Computed values

compound	symmetry	method	result	experimental value
Nb$_{8}$Ga	Fmmm	r2SCAN	reflectivity at 450 nm 54 %; reflectivity at 550 nm 61 %; reflectivity at 633 nm 67 %; reflectivity at 650 nm 68 %	-
GeTaO4	Pmmn	r2SCAN	volumetric mass density 6.65 g/cm3; decomposition energy (negative if stable) 46 meV/atom; E$_{coh}$ per atom 6.30 eV per atom	-
Bi2Te3-type In2Te3	R-3m	r2SCAN+rVV10	volumetric mass density 6.57 g/cm3; decomposition energy (negative if stable) 50 meV/atom; E$_{coh}$ per atom 2.93 eV per atom; electronic density of states at the Fermi level N(E$_{F}$) 0.22 per eV per atom	In2Te3 (F-43m): cohesive energy = 2.72 eV per atom (heats of formation); In2Te3 (fcc, F-43m): density = 5.78 g/cm³
NaB$_{3}$O$_{5}$	Pna2$_{1}$	r2SCAN	average Bader charge of Na 0.89 e; average Bader charge of B 2.43 e; average Bader charge of O -1.64 e	-